formula & space group & theory & α at λ = 350 nm [per μm] \\
\hline
monoclinic IOSb & #4 & r2SCAN with independent particles and HSE06's gap & 24.34 \\